Calculated properties

ordered Ba₀.₅Sr₀.₅Te₂ in P4/nbm, No. 125; HSE06 with spin–orbit coupling; σa/τ (undoped, 600 K): 0.0014 ×10¹⁸ per Ω m s; σa/τ (undoped, 900 K): 0.056 ×10¹⁸ per Ω m s; σcc/τ at zero doping and T = 600 K: 0.00020 ×10¹⁸ per Ω m s; σcc/τ at zero doping and T = 900 K: 0.0068 ×10¹⁸ per Ω m s
ZnP in Pbca; HSE06 with spin–orbit coupling; σ/τ (undoped, 900 K): 0.0021 ×10¹⁸ per Ω m s
tellurium (Te) in R3̄, No. 148; HSE06 with spin–orbit coupling; σa/τ (undoped, 600 K): 0.018 ×10¹⁸ per Ω m s; σa/τ (undoped, 900 K): 0.43 ×10¹⁸ per Ω m s; σcc/τ at zero doping and T = 600 K: 0.0063 ×10¹⁸ per Ω m s; σcc/τ at zero doping and T = 900 K: 0.16 ×10¹⁸ per Ω m s
cubic double perovskite Ba₂ZnUO₆; r²SCAN with spin–orbit coupling; σ/τ (undoped, 900 K): 0.0014 ×10¹⁸ per Ω m s
calcium aluminum antimonide (Ca₅Al₂Sb₆) in Pbam, No. 55; HSE06 with spin–orbit coupling; σcc/τ at zero doping and T = 300 K: 0.00015 ×10¹⁸ per Ω m s; σcc/τ at zero doping and T = 600 K: 0.084 ×10¹⁸ per Ω m s; σcc/τ at zero doping and T = 900 K: 0.81 ×10¹⁸ per Ω m s
CaYCuSe3 in Cmcm; HSE06 with spin–orbit coupling; σa/τ (undoped, 900 K): 0.00013 ×10¹⁸ per Ω m s; b-axis electrical conductivity per relaxation time σ/τ of the undoped material at 900 K: 4.9e-05 ×10¹⁸ per Ω m s; σcc/τ at zero doping and T = 900 K: 8.1e-05 ×10¹⁸ per Ω m s
barium aluminum arsenide (BaAl₂As₂) in P2₁/c, No. 14; HSE06 with spin–orbit coupling; σ/τ (undoped, 900 K): 0.00088 ×10¹⁸ per Ω m s
IrSbAs in P2₁/c, No. 14; r²SCAN with spin–orbit coupling (remark: The undoped crystal's own electrons and holes change the coefficient by 10 μV/K or more up to 10¹⁸ per cm³ at 900 K, and the second set's often at heavier doping and lower temperature too. Those values hang on the gap, and on giving electrons and holes the same relaxation time. r2SCAN usually makes a gap too narrow. HSE06 gives these bands a gap of 1.22 eV); σ/τ (undoped, 600 K): 0.0016 ×10¹⁸ per Ω m s; σ/τ (undoped, 900 K): 0.064 ×10¹⁸ per Ω m s
CdIn₄Sb₄Se in R3m, No. 160; HSE06 with spin–orbit coupling; σa/τ (undoped, 300 K): 0.11 ×10¹⁸ per Ω m s; σa/τ (undoped, 600 K): 0.55 ×10¹⁸ per Ω m s; σa/τ (undoped, 900 K): 1.2 ×10¹⁸ per Ω m s
Ba-Mg-Bi compound Ba₂MgBi₂ in Cmc2₁, No. 36; HSE06 with spin–orbit coupling; σ/τ (undoped, 300 K): 8.4e-05 ×10¹⁸ per Ω m s; σ/τ (undoped, 600 K): 0.024 ×10¹⁸ per Ω m s; σ/τ (undoped, 900 K): 0.22 ×10¹⁸ per Ω m s
Bi2O2S in P-3m1; r²SCAN with spin–orbit coupling; σ/τ (undoped, 900 K): 0.0018 ×10¹⁸ per Ω m s
niobium rhodium silicide (NbRhSi) in Pnma, No. 62; r²SCAN with spin–orbit coupling (remark: The undoped crystal's own electrons and holes change the coefficient by 10 μV/K or more up to 10²¹ per cm³ at 300 K, up to 10²¹ at 600 K and up to 10²¹ at 900 K, and the second set's often at heavier doping and lower temperature too. Those values hang on the overlap, and on giving electrons and holes the same relaxation time. HSE06 gives these bands no gap); σ/τ (undoped, 300 K): 58 ×10¹⁸ per Ω m s; σ/τ (undoped, 600 K): 60 ×10¹⁸ per Ω m s; σ/τ (undoped, 900 K): 64 ×10¹⁸ per Ω m s
bismuth scandium oxide (Bi₃ScO₇) in C222₁, No. 20; r²SCAN with spin–orbit coupling (remark: The undoped crystal's own electrons and holes change the coefficient by 10 μV/K or more up to 10²⁰ per cm³ at 300 K, up to 10²¹ at 600 K and up to 10²¹ at 900 K, and the second set's often at heavier doping and lower temperature too. Those values, of which some even have their sign reversed, hang on the overlap, and on giving electrons and holes the same relaxation time. r2SCAN can close a real gap. HSE06 gives these bands a gap of 0.12 eV); σ/τ (undoped, 300 K): 5.6 ×10¹⁸ per Ω m s; σ/τ (undoped, 600 K): 10 ×10¹⁸ per Ω m s; σ/τ (undoped, 900 K): 15 ×10¹⁸ per Ω m s
hexagonal tungsten silicide; r²SCAN with spin–orbit coupling (remark: The undoped crystal's own electrons and holes change the coefficient by 10 μV/K or more up to 10¹⁹ per cm³ at 300 K, up to 10²⁰ at 600 K and up to 10²⁰ at 900 K, and the second set's often at heavier doping and lower temperature too. Those values, of which some even have their sign reversed, hang on the gap, and on giving electrons and holes the same relaxation time. HSE06 gives these bands a gap of 0.41 eV); σ/τ (undoped, 300 K): 0.39 ×10¹⁸ per Ω m s; σ/τ (undoped, 600 K): 2.7 ×10¹⁸ per Ω m s; σ/τ (undoped, 900 K): 7.1 ×10¹⁸ per Ω m s
mercury beryllium telluride (HgBeTe₂) in I4̄2d, No. 122; r²SCAN with spin–orbit coupling; σ/τ (undoped, 600 K): 5.8e-05 ×10¹⁸ per Ω m s; σ/τ (undoped, 900 K): 0.0058 ×10¹⁸ per Ω m s
Te₂Se in R3m, No. 160; r²SCAN with spin–orbit coupling (remark: The undoped crystal's own electrons and holes change the coefficient by 10 μV/K or more up to 10¹⁹ per cm³ at 600 K and up to 10²⁰ at 900 K, and the second set's often at heavier doping and lower temperature too. Those values, of which some even have their sign reversed, hang on the gap, and on giving electrons and holes the same relaxation time. r2SCAN usually makes a gap too narrow. HSE06 gives these bands a gap of 0.41 eV); σ/τ (undoped, 300 K): 0.0045 ×10¹⁸ per Ω m s; σ/τ (undoped, 600 K): 0.34 ×10¹⁸ per Ω m s; σ/τ (undoped, 900 K): 2.1 ×10¹⁸ per Ω m s